Computed values

| Compound | Symmetry | Method | Remark | Result |
|---|---|---|---|---|
| Cu2NiSnS4 | I-4 | MACE-MPA-0 (machine-learned potential) | - | volume of the conventional unit cell (Z = 2) 308.4 Å³ |
| orthorhombic FeS2 | - | mBEEF | - | unit cell volume 80.68 Å³; number of atoms in the cell 6 |
| tetragonal Cu2GaBS4 | I-4 | LDA | - | volume of the conventional unit cell 247.5 Å³; number of atoms in the cell 16 |
| tetragonal TiNF | P4/nmm | r2SCAN | - | unit cell volume 70.08 Å³; number of atoms in the cell 6 |
| ScNbB2 | Pmn21 | PBE | - | unit-cell volume (Z = 2) 97.83 Å³; volume per atom 12.23 Å³ |
| trigonal TiMo2Si3C6 | P3m1 | PET-OMat-S (machine-learned potential) | - | unit-cell volume (Z = 1) 141.0 Å³; volume per atom 11.75 Å³ |
| ZrSnSSe3 | Cm | rVV10 | - | unit cell volume 313.5 Å³; number of formula units Z 2; volume per atom 26.12 Å³ |
| hexagonal Sc2Al | P63/mmc | r2SCAN+rVV10 | - | unit cell volume (6 atoms) 126.8 Å³; volume per atom 21.13 Å³ |
| trigonal BaHfTa2O8 | P-3m1 | r2SCAN | - | unit cell volume (12 atoms) 216.1 Å³ |
| hexagonal GdMn6GaGe5 | P6mm | PBE+U | - | unit cell volume 191.0 Å³; number of atoms in the cell 13 |
| rhombohedral CuInSTe | R3m | PBEsol | - | cell volume (hexagonal axes, 12 atoms) 304.7 Å³; volume per atom 25.39 Å³ |
| monoclinic Ca2AgBiTe4 | P2/m | AM05 | - | unit-cell volume 245.8 Å³; number of atoms in the cell 8 |
| hexagonal Hf3NbC2N2 | P-6m2 | SevenNet-l3i5 (machine-learned potential) | - | unit cell volume (8 atoms) 96.58 Å³ |
| tetragonal CsAlTe2 | I4/mcm | r2SCAN | - | unit-cell volume (Z = 4) 608.4 Å³ |
| cubic BaSrNb2O6 | Fm-3m | CHGNet 0.3.0 (machine-learned potential) | - | unit cell volume 561.1 Å³; number of formula units Z 4 |
| HfMoCN | R3m | PET-OMat-S (machine-learned potential) | - | unit cell volume (hexagonal axes) 134.0 Å³; number of formula units Z 3; volume per atom 11.17 Å³ |
| hexagonal TaTiVN3 | P-6 | PBEsol | - | volume of the conventional unit cell (Z = 1) 61.26 Å³ |
| α-Ti3C2Si | - | PET-MAD-S 1.6 (machine-learned potential) | - | cell volume 145.0 Å³; number of atoms in the cell 12 |
| wurtzite AlAs | - | PBEsol | doubtful | unit-cell volume (Z = 2) 91.67 Å³; volume per atom 22.92 Å³ |
| rhombohedral Ge3Si2 | R-3m | PET-OMAD-S (machine-learned potential) | - | conventional cell volume (hexagonal axes, 30 atoms) 646.1 Å³; volume per atom 21.54 Å³ |
| hexagonal WO3 | P6/mmm | BLYP | - | cell volume V (Z = 3) 189.4 Å³ |
| cubic W3Au | Fm-3m | RPBE | - | unit cell volume 269.4 Å³; number of formula units Z 4 |
| Zr5Nb | Pmmm | LDA | - | unit-cell volume (Z = 1) 124.7 Å³ |
| tetragonal AgInSnSe4 | I-4 | r2SCAN+SOC | - | volume of the unit cell (Z = 2) 401.5 Å³ |